Q: What does r2SCAN+U give for KMnF3 (potassium manganese trifluoride) in I4/mcm, #140?
A: The formation energy is -3.04 eV/atom.

Task: estimate the DFT (r2SCAN) result for Cs3InCl6 in F-43m, #216.
Answer: shear modulus 6 GPa and Young's modulus 17 GPa

Q: What does PBE+D3 give for a thin film exposing the (111) face of CaCl2 (calcium chloride) (about 8 Å thick, with I for the outermost Cl)?
A: The electron affinity is 2.78 eV.

Task: estimate the DFT (PBEsol) result for double perovskite Cs2AgInBr6 in Fm-3m (on the lattice of Cs2AgBiBr6).
Answer: elastic constant C11 10.60 GPa, elastic constant C12 21.48 GPa and elastic constant C44 8.18 GPa